DFT results

| formula | space group | case | method | remark | result |
|---|---|---|---|---|---|
| Na3BiO(OH)4·2H2O | P-1, no. 2 | p-type carriers | r2SCAN + spin-orbit coupling | The holes are so heavy that they may hop rather than move in bands, which the calculation assumes | (S²σ/τ)_max at T = 300 K 6.9 ×10¹⁰ W/(m K² s); (S²σ/τ)_max at T = 600 K 9.4 ×10¹⁰ W/(m K² s); (S²σ/τ)_max at T = 900 K 9.7 ×10¹⁰ W/(m K² s) |
| RbCaTaS4 | P21/m | - | r2SCAN+rVV10 shifted to the HSE06 gap | - | energy at which direct absorption first reaches 1 per micrometre 3.68 eV; theoretical absorption onset relative to the band gap 0.31 eV; energy at which direct absorption first reaches 10 per micrometre 3.82 eV; direct optical absorption coefficient α at λ = 589 nm 0.00 per μm; ideal solar conversion efficiency of a 0.5 micron thick PV cell without phonon-assisted absorption 0.8 % |